First-principles data

crystal  space group  method  volume of the unit cell (Z = 4) [Å³]
PbMgAsP  I2₁2₁2₁, #24  r2SCAN  444.6